First-principles data

| formula | space group | case | functional | remark | result |
|---|---|---|---|---|---|
| Cu2InAlSe4 | I-4 | electrons | HSE06 with spin–orbit coupling | - | Seebeck coefficient at room temperature and a carrier concentration of 1e+18 cm⁻³ -243 uV/K; Seebeck coefficient at room temperature and a carrier concentration of 1e+19 cm⁻³ -89 uV/K; Seebeck coefficient at room temperature and a carrier concentration of 1e+20 cm⁻³ -24 uV/K |
| aluminium orthophosphate | P2_1, #4 | p-type conduction | r2SCAN with spin–orbit coupling | - | Seebeck coefficient at room temperature and a carrier concentration of 1e+18 cm⁻³ 710 uV/K; Seebeck coefficient at room temperature and a carrier concentration of 1e+19 cm⁻³ 512 uV/K; Seebeck coefficient at room temperature and a carrier concentration of 1e+20 cm⁻³ 314 uV/K; Seebeck coefficient at room temperature and a carrier concentration of 1e+21 cm⁻³ 124 uV/K |
| La6Al2SiS14 | P3, #143 | p-type conduction | r2SCAN with spin–orbit coupling | - | Seebeck coefficient at room temperature and a carrier concentration of 1e+18 cm⁻³ 506 uV/K; Seebeck coefficient at room temperature and a carrier concentration of 1e+19 cm⁻³ 311 uV/K; Seebeck coefficient at room temperature and a carrier concentration of 1e+20 cm⁻³ 144 uV/K; Seebeck coefficient at room temperature and a carrier concentration of 1e+21 cm⁻³ 39 uV/K |
| BaAu2Te2 | I4_1/amd, #141 | n-type carriers | r2SCAN with spin–orbit coupling | - | Seebeck coefficient at room temperature and a carrier concentration of 1e+18 cm⁻³ -436 uV/K; Seebeck coefficient at room temperature and a carrier concentration of 1e+19 cm⁻³ -242 uV/K; Seebeck coefficient at room temperature and a carrier concentration of 1e+20 cm⁻³ -84 uV/K |
| Tl2TeBr6 | P4/mnc, #128 | p-type conduction | r2SCAN with spin–orbit coupling | - | Seebeck coefficient at room temperature and a carrier concentration of 1e+18 cm⁻³ 730 uV/K; Seebeck coefficient at room temperature and a carrier concentration of 1e+19 cm⁻³ 532 uV/K; Seebeck coefficient at room temperature and a carrier concentration of 1e+20 cm⁻³ 334 uV/K; Seebeck coefficient at room temperature and a carrier concentration of 1e+21 cm⁻³ 136 uV/K |
| elemental phosphorus | P-3m1, #164 | p-type conduction | r2SCAN with spin–orbit coupling | The undoped crystal's own electrons and holes change the coefficient by 10 μV/K or more up to 10¹⁹ per cm³ at 600 K and up to 10²⁰ at 900 K, and the second set's often at heavier doping and lower temperature too. Those values, of which some even have their sign reversed, hang on the gap, and on giving electrons and holes the same relaxation time. r2SCAN usually makes a gap too narrow. HSE06 gives these bands a gap of 0.81 eV | Seebeck coefficient at room temperature and a carrier concentration of 1e+18 cm⁻³ 548 uV/K; Seebeck coefficient at room temperature and a carrier concentration of 1e+19 cm⁻³ 359 uV/K; Seebeck coefficient at room temperature and a carrier concentration of 1e+20 cm⁻³ 165 uV/K; Seebeck coefficient at room temperature and a carrier concentration of 1e+21 cm⁻³ 31 uV/K |
| LaPt2B | P6222 | holes | r2SCAN with spin–orbit coupling | The undoped crystal's own electrons and holes change the coefficient by 10 μV/K or more up to 10²¹ per cm³ at 300 K, up to 10²¹ at 600 K and up to 10²¹ at 900 K, and the second set's often at heavier doping and lower temperature too. Those values, of which some even have their sign reversed, hang on the overlap, and on giving electrons and holes the same relaxation time. r2SCAN can close a real gap. HSE06 gives these bands no gap | Seebeck coefficient at room temperature and a carrier concentration of 1e+18 cm⁻³ 0 uV/K; Seebeck coefficient at room temperature and a carrier concentration of 1e+19 cm⁻³ 0 uV/K; Seebeck coefficient at room temperature and a carrier concentration of 1e+20 cm⁻³ 0 uV/K; Seebeck coefficient at room temperature and a carrier concentration of 1e+21 cm⁻³ 0 uV/K |
| KHgSb | P6_3/mmc, #194 | p-type conduction | HSE06 with spin–orbit coupling | - | Seebeck coefficient at room temperature and a carrier concentration of 1e+18 cm⁻³ 512 uV/K; Seebeck coefficient at room temperature and a carrier concentration of 1e+19 cm⁻³ 327 uV/K; Seebeck coefficient at room temperature and a carrier concentration of 1e+20 cm⁻³ 134 uV/K; Seebeck coefficient at room temperature and a carrier concentration of 1e+21 cm⁻³ 22 uV/K |
| disodium hexahydroxoplatinate | P-3, #147 | n-type carriers | HSE06 with spin–orbit coupling | - | Seebeck coefficient at room temperature and a carrier concentration of 1e+18 cm⁻³ -656 uV/K; Seebeck coefficient at room temperature and a carrier concentration of 1e+19 cm⁻³ -458 uV/K; Seebeck coefficient at room temperature and a carrier concentration of 1e+20 cm⁻³ -263 uV/K; Seebeck coefficient at room temperature and a carrier concentration of 1e+21 cm⁻³ -90 uV/K |
| Cu3AsO4 | P-43m, #215 | p-type conduction | HSE06 with spin–orbit coupling | - | Seebeck coefficient at room temperature and a carrier concentration of 1e+18 cm⁻³ 697 uV/K; Seebeck coefficient at room temperature and a carrier concentration of 1e+19 cm⁻³ 522 uV/K; Seebeck coefficient at room temperature and a carrier concentration of 1e+20 cm⁻³ 325 uV/K; Seebeck coefficient at room temperature and a carrier concentration of 1e+21 cm⁻³ 144 uV/K |
| CaBO2(OH) | P21/c | electrons | HSE06 with spin–orbit coupling | - | Seebeck coefficient at room temperature and a carrier concentration of 1e+18 cm⁻³ -409 uV/K; Seebeck coefficient at room temperature and a carrier concentration of 1e+19 cm⁻³ -218 uV/K; Seebeck coefficient at room temperature and a carrier concentration of 1e+20 cm⁻³ -70 uV/K |
| Sr2SeS | R-3m | electrons | HSE06 with spin–orbit coupling | - | Seebeck coefficient at room temperature and a carrier concentration of 1e+18 cm⁻³ -490 uV/K; Seebeck coefficient at room temperature and a carrier concentration of 1e+19 cm⁻³ -295 uV/K; Seebeck coefficient at room temperature and a carrier concentration of 1e+20 cm⁻³ -121 uV/K; Seebeck coefficient at room temperature and a carrier concentration of 1e+21 cm⁻³ -30 uV/K |
| ilmenite-type TiSnO3 | - | p-type conduction | HSE06 with spin–orbit coupling | - | Seebeck coefficient at room temperature and a carrier concentration of 1e+18 cm⁻³ 386 uV/K; Seebeck coefficient at room temperature and a carrier concentration of 1e+19 cm⁻³ 197 uV/K; Seebeck coefficient at room temperature and a carrier concentration of 1e+20 cm⁻³ 61 uV/K |
| La3RhO6 | R-3, #148 | n-type carriers | HSE06 with spin–orbit coupling | The electrons are so heavy that they may hop rather than move in bands, which the calculation assumes | Seebeck coefficient at room temperature and a carrier concentration of 1e+18 cm⁻³ -770 uV/K; Seebeck coefficient at room temperature and a carrier concentration of 1e+19 cm⁻³ -571 uV/K; Seebeck coefficient at room temperature and a carrier concentration of 1e+20 cm⁻³ -373 uV/K; Seebeck coefficient at room temperature and a carrier concentration of 1e+21 cm⁻³ -175 uV/K |
| NaErS2 | R-3m, #166 | n-type carriers | HSE | - | Seebeck coefficient at room temperature and a carrier concentration of 1e+18 cm⁻³ -529 uV/K; Seebeck coefficient at room temperature and a carrier concentration of 1e+19 cm⁻³ -332 uV/K; Seebeck coefficient at room temperature and a carrier concentration of 1e+20 cm⁻³ -151 uV/K; Seebeck coefficient at room temperature and a carrier concentration of 1e+21 cm⁻³ -41 uV/K |
| BaSr2Sb2 | P-3m1, #164 | n-type carriers | HSE06 with spin–orbit coupling | - | Seebeck coefficient at room temperature and a carrier concentration of 1e+18 cm⁻³ -522 uV/K; Seebeck coefficient at room temperature and a carrier concentration of 1e+19 cm⁻³ -326 uV/K; Seebeck coefficient at room temperature and a carrier concentration of 1e+20 cm⁻³ -147 uV/K; Seebeck coefficient at room temperature and a carrier concentration of 1e+21 cm⁻³ -48 uV/K |
| HoAuGe | P63mc | electrons | r2SCAN with spin–orbit coupling | The undoped crystal's own electrons and holes change the coefficient by 10 μV/K or more up to 10²¹ per cm³ at 300 K, up to 10²¹ at 600 K and up to 10²¹ at 900 K, and the second set's often at heavier doping and lower temperature too. Those values hang on the overlap, and on giving electrons and holes the same relaxation time. r2SCAN can close a real gap. In the DFT code and without spin-orbit coupling, HSE06 gives these bands no gap | Seebeck coefficient at room temperature and a carrier concentration of 1e+18 cm⁻³ -35 uV/K; Seebeck coefficient at room temperature and a carrier concentration of 1e+19 cm⁻³ -36 uV/K; Seebeck coefficient at room temperature and a carrier concentration of 1e+20 cm⁻³ -49 uV/K; Seebeck coefficient at room temperature and a carrier concentration of 1e+21 cm⁻³ -69 uV/K |
| BaSr2O3 | Immm, #71 | n-type carriers | r2SCAN with spin–orbit coupling | - | Seebeck coefficient at room temperature and a carrier concentration of 1e+18 cm⁻³ -495 uV/K; Seebeck coefficient at room temperature and a carrier concentration of 1e+19 cm⁻³ -303 uV/K; Seebeck coefficient at room temperature and a carrier concentration of 1e+20 cm⁻³ -139 uV/K; Seebeck coefficient at room temperature and a carrier concentration of 1e+21 cm⁻³ -35 uV/K |
| Sc2O2(SeO3) | P2_1/c, #14 | n-type carriers | HSE06 with spin–orbit coupling | - | Seebeck coefficient at room temperature and a carrier concentration of 1e+18 cm⁻³ -570 uV/K; Seebeck coefficient at room temperature and a carrier concentration of 1e+19 cm⁻³ -373 uV/K; Seebeck coefficient at room temperature and a carrier concentration of 1e+20 cm⁻³ -189 uV/K |
| BaAu2(SO4)4 | C2/m | electrons | r2SCAN with spin–orbit coupling | The electrons are so heavy that they may hop rather than move in bands, which the calculation assumes | Seebeck coefficient at room temperature and a carrier concentration of 1e+18 cm⁻³ -750 uV/K; Seebeck coefficient at room temperature and a carrier concentration of 1e+19 cm⁻³ -552 uV/K; Seebeck coefficient at room temperature and a carrier concentration of 1e+20 cm⁻³ -352 uV/K; Seebeck coefficient at room temperature and a carrier concentration of 1e+21 cm⁻³ -144 uV/K |
| GeAsSe | C2/m, #12 | p-type conduction | r2SCAN with spin–orbit coupling | The undoped crystal's own electrons and holes change the coefficient by 10 μV/K or more up to 10¹⁸ per cm³ at 600 K and up to 10¹⁹ at 900 K, and the second set's often at heavier doping and lower temperature too. Those values, of which some even have their sign reversed, hang on the gap, and on giving electrons and holes the same relaxation time. r2SCAN usually makes a gap too narrow. HSE06 gives these bands a gap of 1.06 eV | Seebeck coefficient at room temperature and a carrier concentration of 1e+18 cm⁻³ 531 uV/K; Seebeck coefficient at room temperature and a carrier concentration of 1e+19 cm⁻³ 335 uV/K; Seebeck coefficient at room temperature and a carrier concentration of 1e+20 cm⁻³ 155 uV/K; Seebeck coefficient at room temperature and a carrier concentration of 1e+21 cm⁻³ 47 uV/K |
| CaZrGeO5 | P-1, #2 | n-type carriers | HSE06 with spin–orbit coupling | - | Seebeck coefficient at room temperature and a carrier concentration of 1e+18 cm⁻³ -414 uV/K; Seebeck coefficient at room temperature and a carrier concentration of 1e+19 cm⁻³ -222 uV/K; Seebeck coefficient at room temperature and a carrier concentration of 1e+20 cm⁻³ -74 uV/K |
| KPt2S3 | R-3m, #166 | p-type conduction | HSE06 with spin–orbit coupling | - | Seebeck coefficient at room temperature and a carrier concentration of 1e+18 cm⁻³ 681 uV/K; Seebeck coefficient at room temperature and a carrier concentration of 1e+19 cm⁻³ 483 uV/K; Seebeck coefficient at room temperature and a carrier concentration of 1e+20 cm⁻³ 287 uV/K; Seebeck coefficient at room temperature and a carrier concentration of 1e+21 cm⁻³ 100 uV/K |
| BaBiNbO6 | P-31c, #163 | p-type conduction | r2SCAN with spin–orbit coupling | The holes are so heavy that they may hop rather than move in bands, which the calculation assumes | Seebeck coefficient at room temperature and a carrier concentration of 1e+18 cm⁻³ 811 uV/K; Seebeck coefficient at room temperature and a carrier concentration of 1e+19 cm⁻³ 612 uV/K; Seebeck coefficient at room temperature and a carrier concentration of 1e+20 cm⁻³ 415 uV/K; Seebeck coefficient at room temperature and a carrier concentration of 1e+21 cm⁻³ 226 uV/K |
| X2-Sc2SiO5 | C2/c | electrons | r2SCAN with spin–orbit coupling | - | Seebeck coefficient at room temperature and a carrier concentration of 1e+18 cm⁻³ -687 uV/K; Seebeck coefficient at room temperature and a carrier concentration of 1e+19 cm⁻³ -489 uV/K; Seebeck coefficient at room temperature and a carrier concentration of 1e+20 cm⁻³ -290 uV/K; Seebeck coefficient at room temperature and a carrier concentration of 1e+21 cm⁻³ -92 uV/K |
| CaBi4O9 | P2/c, #13 | n-type carriers | r2SCAN with spin–orbit coupling | - | Seebeck coefficient at room temperature and a carrier concentration of 1e+18 cm⁻³ -531 uV/K; Seebeck coefficient at room temperature and a carrier concentration of 1e+19 cm⁻³ -334 uV/K; Seebeck coefficient at room temperature and a carrier concentration of 1e+20 cm⁻³ -152 uV/K; Seebeck coefficient at room temperature and a carrier concentration of 1e+21 cm⁻³ -53 uV/K |
| Cs2LiPO4 | Cmc21 | electrons | HSE06 with spin–orbit coupling | - | Seebeck coefficient at room temperature and a carrier concentration of 1e+18 cm⁻³ -388 uV/K; Seebeck coefficient at room temperature and a carrier concentration of 1e+19 cm⁻³ -199 uV/K; Seebeck coefficient at room temperature and a carrier concentration of 1e+20 cm⁻³ -60 uV/K |
| SrAlGeF | P4/nmm, #129 | n-type carriers | HSE06 with spin–orbit coupling | - | Seebeck coefficient at room temperature and a carrier concentration of 1e+18 cm⁻³ 34 uV/K; Seebeck coefficient at room temperature and a carrier concentration of 1e+19 cm⁻³ 28 uV/K |
| RbKS | Pnma | electrons | HSE06 with spin–orbit coupling | - | Seebeck coefficient at room temperature and a carrier concentration of 1e+18 cm⁻³ -345 uV/K; Seebeck coefficient at room temperature and a carrier concentration of 1e+19 cm⁻³ -161 uV/K; Seebeck coefficient at room temperature and a carrier concentration of 1e+20 cm⁻³ -45 uV/K |
| SnWO4 | P21/c | electrons | r2SCAN with spin–orbit coupling | - | Seebeck coefficient at room temperature and a carrier concentration of 1e+18 cm⁻³ -686 uV/K; Seebeck coefficient at room temperature and a carrier concentration of 1e+19 cm⁻³ -487 uV/K; Seebeck coefficient at room temperature and a carrier concentration of 1e+20 cm⁻³ -290 uV/K; Seebeck coefficient at room temperature and a carrier concentration of 1e+21 cm⁻³ -99 uV/K |
| LiUO2(AsO4)·4H2O | P4/n, #85 | n-type carriers | HSE06 with spin–orbit coupling | The electrons are so heavy that they may hop rather than move in bands, which the calculation assumes | Seebeck coefficient at room temperature and a carrier concentration of 1e+18 cm⁻³ -792 uV/K; Seebeck coefficient at room temperature and a carrier concentration of 1e+19 cm⁻³ -593 uV/K; Seebeck coefficient at room temperature and a carrier concentration of 1e+20 cm⁻³ -394 uV/K; Seebeck coefficient at room temperature and a carrier concentration of 1e+21 cm⁻³ -190 uV/K |
| defect chalcopyrite HgGa2Te4 | I-4 | holes | HSE06 with spin–orbit coupling | - | Seebeck coefficient at room temperature and a carrier concentration of 1e+18 cm⁻³ 332 uV/K; Seebeck coefficient at room temperature and a carrier concentration of 1e+19 cm⁻³ 172 uV/K; Seebeck coefficient at room temperature and a carrier concentration of 1e+20 cm⁻³ 97 uV/K; Seebeck coefficient at room temperature and a carrier concentration of 1e+21 cm⁻³ 36 uV/K |